Calculated properties

Q: What does r2SCAN give for ScNiSi3 (Cmmm) (remark: metallic, and in good metals electrons carry most of the heat)?
A: The electronic thermal conductivity from the Wiedemann–Franz law at 300 K is 31 W/(m·K), the B/G is 1.54, the longitudinal speed of sound is 7.81 km s⁻¹, the shear wave velocity is 4.60 km s⁻¹, the average sound speed v$_{avg}$ is 5.10 km s⁻¹, the Debye temperature θ$_D$ is 615 K and the minimum lattice thermal conductivity is 1.6 W/(m·K).